DFT results

When V₂Ni intermetallic in Fmmm, No. 69 is calculated with r²SCAN, the reflectance (λ = 450 nm) is 53 %, the reflectance (λ = 550 nm) is 58 %, the reflectance (λ = 633 nm) is 63 % and the reflectance (λ = 650 nm) is 64 %.
We ran r²SCAN on Zn₂In₂F₇ (zinc indium fluoride) in C2/m, No. 12 and found that its ε_2^inter(3 eV) is 1.7 and its ε_2^inter(5 eV) is 3.1.
When Mg₆PbO₈ (magnesium lead oxide) in Fm-3m, No. 225 is calculated with PBEsol+D3(BJ), the E_f is -2.43 eV/atom.
We ran r²SCAN on EuSi₂O₂N₂ in P1, No. 1 and found that its cell volume per atom is 12.9 A^3/atom.
We ran r²SCAN+rVV10 on the Bi₂SeS₂ (100) surface in Pnma, No. 62 and found that its surface ionization energy is 5.71 eV.
When Sr₃Ca₄Sn₃N₂ (strontium calcium tin nitride) in Cmmm, No. 65 is calculated with r²SCAN, the opaque-surface solar absorptance α_sol is 62 %, the visible light transmission (VLT) through a 10 nm film is 36 %, the spectral width of the indefinite-permittivity range is 0.00 eV and the avg. Im ε_inter for λ from 800 to 2500 nm is 6.6.
We ran r²SCAN on the (110) facet of ScNb₂Al₄ intermetallic in I4/mmm, No. 139 (Al termination above 2 Nb and, on the other side, ScAl₂ termination above Al) and found that its averaged surface energy E_surf is 1.89 J/m^2 and its mean direction-averaged surface stress (tensile positive) is 2.4 N/m.
When Na2Ba3Bi2Zn2Zr2O7 in I4/mmm is calculated with r²SCAN, the bulk elastic modulus is 72 GPa.